First-principles data

Calculations on neutral Ag on the Sc site in Cs2ScAgF6 [Fm-3m, #225] (40 atoms per supercell) with DFT-LDA yield a M_tot per cell of 2 μB and a largest local magnetic moment (spin contribution) of 0.419 μB.

With TM, we obtain for substitutional Ga on the Al site (next to 9 Al and 3 Ni) in nickel monoaluminide [P-3m1, #164] (1/27 substitution) (remark: doubtful: the cells may be in different spin or electronic states, so their differences needn't come from the stated change) a M_tot per cell of 8.625 μB.

Calculations on neutral interstitial Li in NaSrAs [F-43m, #216] (24 atoms per supercell) with DD-RSH-CAM (remark: doubtful) yield a M_tot per cell of 0.500 μB and a largest local magnetic moment (spin contribution) of 0.024 μB.

With PBEsol+U, we obtain for substitutional As on the Zn site in zinc metasilicate [Ibam, #72] (1/8 substitution) a M_tot per cell of 1 μB and a largest local magnetic moment (spin contribution) of 0.374 μB.

Calculations on substitutional Au on the Hf site in 1T-hafnium disulphide (1/9 substitution) with DFT-LDA yield a M_tot per cell of 0.965 μB and a largest local magnetic moment (spin contribution) of 0.185 μB.

Calculations on substitutional Mn on the Cr site in Zn2CrAl3O8 [R-3m, #166] (1/4 substitution) with GGA-PBEsol yield a M_tot per cell of 13 μB and a largest local magnetic moment (spin contribution) of 3.353 μB.

Calculations on K substituting for Rb in Rb2RhF6 [P-3m1] (1 in 6) with r2SCAN+D3(BJ) yield a M_tot per cell of 3 μB and a largest local magnetic moment (spin contribution) of 0.649 μB.